Calculated properties

Formula  Symmetry  System  Method  Result
Cu2Ni3  R-3m, no. 166  under 8 GPa pressure  MACE-MPA-0 (machine-learned potential)  lowest zone-center optical phonon frequency (negative if imaginary) 79.59 cm⁻¹
PS3F  Pc, no. 7  -  r²SCAN+rVV10  theoretical electronic band gap 2.32 eV
Ni4CaC  P6/mmm, no. 191  -  r²SCAN  per-atom electron population of the occupied Ni(3d) states 8.8; centroid of the occupied Ni 3d PDOS (EF = 0) -2.06 eV; per-atom electron population of the occupied C(2p) states 3.6; centroid of the occupied C 2p PDOS (EF = 0) -5.64 eV
Au2MgF12  C2/c, no. 15  -  r²SCAN  per-atom electron population of the occupied Au(5d) states 7.9; normalized first moment of the occupied Au 5d projected density of states about the VBM -5.16 eV; per-atom electron population of the occupied F(2p) states 5.5; normalized first moment of the occupied F 2p projected density of states about the VBM -2.30 eV
Li4Cr3VO8  P2/m  -  r²SCAN+U  main component Vzz of the EFG tensor at V 7.85 ×10²¹ V/m²; ηQ(V) 0.61; magnitude of the V quadrupole coupling constant 9.87 MHz; max. NQR freq. (V) 2.03 MHz
NiHf6P2  P-62m, no. 189  -  r²SCAN  volume-normalized absorption cross section of a small nanosphere in water (400–700 nm) 14 μm²/μm³; volume-normalized absorption cross section of a small nanosphere in water (700–1350 nm) 4.3 μm²/μm³
Cd7STe6  I-4m2, no. 119  -  PBEsol+D3  hole conductivity effective mass (directional harmonic mean) 0.152 m0
Ga2Na8O7  P21/c, no. 14  -  r²SCAN  electron DOS mass mde 0.39 m0; effective density of states at the conduction band edge at room temperature 6e+18 cm⁻³; E_CB2 − E_CB1 1.40 eV; effective mass (holes) 18 m0; mh* (DOS) 15 m0; effective density of states in the valence band at room temperature 1.5e+21 cm⁻³
Fe7Ge3  R-3m, no. 166  -  r²SCAN+rVV10  calculated density 8.34 g/cm^3; decomposition energy (negative if stable) 90 meV atom⁻¹; E_coh 4.66 eV/atom; DOS at EF 0.65 per eV per atom
NpCoMg2O6  R3, no. 146  -  r²SCAN+U  electron DOS mass mde 2.4 m0; effective density of states at the conduction band edge at room temperature 9.1e+19 cm⁻³; CB1–CB2 separation within the CBM spin channel 0.14 eV; energy of the opposite-spin conduction band minimum above the CBM 0.27 eV; effective mass (holes) 32 m0; mh* (DOS) 21 m0
barium orthostannate  Pbam, no. 55  -  r²SCAN+D3(BJ)  electron band mass 0.41 m0
AlScGe2  P4/mmm, no. 123  -  r²SCAN  unscreened plasma energy of the conduction electrons 7.92 eV; lowest bare plasma energy over all polarisations 7.33 eV; lowest plasmon energy ħω_pl 16.30 eV; plasmonic quality factor −ε1/ε2 at 633 nm 0.74; solar absorptance of an opaque sample 26 %; visible light transmittance of a 10 nm film 18 %